According to GGA-PBEsol, MnFe5Ga4 in P4/mmm, tetragonal has a bulk modulus B0 of 205 GPa. According to r²SCAN+D4, Bi6Te2S in P-3m1, trigonal has a bulk modulus B0 of 32 GPa. At the r²SCAN level, SrSi2O5 in Cmce, orthorhombic shows a bulk modulus B0 of 138 GPa. According to r²SCAN, V2Fe3Pt4 in C2/m, monoclinic has a bulk modulus B0 of 203 GPa.